r²SCAN+U+rVV10 run on Fe2PbCsCl8 [P-1] finished: per-atom electron population of the occupied Cs(5p) states = 6.0, centre of gravity of the occupied Cs 5p states with respect to the Fermi energy = -7.47 eV, per-atom electron population of the occupied Pb(6s) states = 2.0, centre of gravity of the occupied Pb 6s states with respect to the Fermi energy = -7.14 eV, per-atom electron population of the occupied Pb(6p) states = 1.2, per-atom electron population of the occupied Fe(3d) states = 6.0
r2SCAN run on Ga2Au2AgSr [P-3m1] finished: per-atom electron population of the occupied Ga(4p) states = 2.6, centre of gravity of the occupied Ga 4p states with respect to the Fermi energy = -3.02 eV